{"formula": "BLa", "sg": "Cmcm", "xc": "r2SCAN+rVV10", "elastic tensor component C11 [GPa]": 108, "elastic tensor component C12 [GPa]": 29.0, "elastic tensor component C13 [GPa]": 3.6, "elastic tensor component C22 [GPa]": 62.7, "elastic tensor component C23 [GPa]": 12.1, "elastic tensor component C33 [GPa]": 235}
{"formula": "Y2Pt4Al3Si", "sg": "P-4m2", "xc": "DFT-r2SCAN", "elastic tensor component C11 [GPa]": 210, "elastic tensor component C12 [GPa]": 103, "elastic tensor component C13 [GPa]": 127, "elastic tensor component C33 [GPa]": 206, "elastic tensor component C44 [GPa]": 64.4, "elastic tensor component C66 [GPa]": 46.5}
{"formula": "La2CuAu", "sg": "Amm2", "xc": "DFT-r2SCAN", "elastic tensor component C11 [GPa]": 87.3, "elastic tensor component C12 [GPa]": 47.6, "elastic tensor component C13 [GPa]": 52.8, "elastic tensor component C22 [GPa]": 77.0, "elastic tensor component C23 [GPa]": 51.2, "elastic tensor component C33 [GPa]": 77.9}
{"formula": "Ga3InPd4", "sg": "R3", "xc": "DFT-r2SCAN", "elastic tensor component C15 [GPa]": -4.8}